Calculated properties

Task: estimate the r2SCAN result for Gd₄CrOS₆ in Cc.
Answer: energy above the hull (EAH) 37 meV per atom, crystal binding energy relative to isolated atoms 5.64 eV/atom and density 6.17 g cm⁻³

Task: estimate the HSE06+SOC result for Ca2Zn2As3 in C2/m.
Answer: Seebeck coefficient α at 600 K without doping -23 μV K⁻¹ and Seebeck coefficient α at 900 K without doping 34 μV K⁻¹

Q: What does r2SCAN give for MnRh6Sn in P4/mmm?
A: The unsigned on-site spin magnetic moment (Mn, w/ SOC) is 3.63 Bohr magnetons.

Q: What does r2SCAN with HSE06 band edges give for F on O's site in CaAu2O4 in I41/a (in equilibrium with the phases into which the crystal would decompose) (remark: further charges may be stable)?
A: The defect formation energy of the +1 charge state for EF at the valence band edge is 0.30 eV, the defect formation energy of the 0 charge state for EF at the valence band edge is 2.35 eV and the defect formation energy of the -1 charge state for EF at the valence band edge is 5.02 eV.